* Au2Bi2Sb in R-3m: r²SCAN+rVV10 unit cell volume (hexagonal axes) 383.4 Å³, number of atoms in the cell 15
* CoNbTa in Imma: r²SCAN+rVV10 unit cell volume (Z = 4) 185.6 Å³
* Ag4Au in I4/mmm: EAM (force field) unit cell volume 169.5 Å³, number of atoms in the cell 10
* beta-BMo in Cmcm: DFT (PBEsol) cell volume V 81.26 Å³, number of formula units Z 4
* AlCo2U2 in P4/mbm: DFT (r2SCAN) cell volume (Z = 2) 171.8 Å³
* Bi2PmS6Tl3 in C2/m: r²SCAN+rVV10 unit-cell volume 646.1 Å³, number of formula units Z 2
* AgAsNi in F-43m: DFT (PBEsol) cell volume (Z = 4) 191.2 Å³, volume per atom 15.94 Å³
* Se in P3121: PBE+D3(BJ) cell volume V (3 atoms) 73.46 Å³, volume per atom 24.49 Å³
* Cd2Zn3Hg3S6Se2 in P1: Stillinger-Weber (force field) unit cell volume 379.3 Å³, number of formula units Z 1, volume per atom 23.70 Å³
* PbFCl-type BaFI: DFT (PBEsol) volume of the conventional unit cell 166.4 Å³, number of atoms in the cell 6
* AuSbSn8 in C222: PET-OMAD-S (machine-learned potential) unit cell volume (Z = 2) 531.7 Å³
* InN3PY3 in P4/mmm: SevenNet-0 (machine-learned potential) volume of the unit cell 134.6 Å³, number of atoms in the cell 8
* HgPdSe2 in C2/m: optB86b-vdW cell volume 186.7 Å³, number of formula units Z 2, volume per atom 23.34 Å³
* GeHf2O8Si in I-4m2: rVV10 volume of the unit cell (24 atoms) 276.6 Å³
* NbO3Sr in Imma: DFT (r2SCAN) unit-cell volume (20 atoms) 262.0 Å³
* Os in P63/mmc: r²SCAN+D3 unit cell volume (2 atoms) 27.80 Å³
* Al4As4InSb in I-4m2: LAK cell volume V 522.1 Å³, number of formula units Z 2
* Br5Hg3I in Cmc21: r²SCAN+rVV10 unit-cell volume 1184 Å³, number of formula units Z 4
* LaSCl in Pnma: optB88-vdW unit cell volume (Z = 4) 287.8 Å³, volume per atom 23.98 Å³
* ScNbW4 in F-43m: PET-OMAD-S (machine-learned potential) cell volume 420.0 Å³, number of formula units Z 4, volume per atom 17.50 Å³
* CsCl-type CoSi: DFT (r2SCAN) conventional cell volume 21.09 Å³, number of formula units Z 1
* TiW2 in P63/mmc: vdW-DF-C09 unit cell volume 203.7 Å³, number of atoms in the cell 12
* C2NbSi in P63mc: rev-vdW-DF2 conventional cell volume 98.51 Å³, number of atoms in the cell 8
* Pd3Pt2Si4 in P3m1: hybrid DFT (HSE06) unit cell volume 143.0 Å³, number of formula units Z 1